DFT results

## AgO4Se (Pnma)
DFT (r2SCAN) results
maximum spin moment within an atomic sphere: 0.41 Bohr magnetons
mean spin-splitting energy over the uppermost 1 eV of the occupied bands: 0.023 eV
mean spin-splitting energy over the first 1 eV of the unoccupied bands: 0.007 eV
altermagnetic stabilisation energy, min E_other − min E_AM: 11 meV per magnetic atom

## CoHfZr (Fmmm)
DFT (r2SCAN) results
maximum spin moment within an atomic sphere: 0.80 Bohr magnetons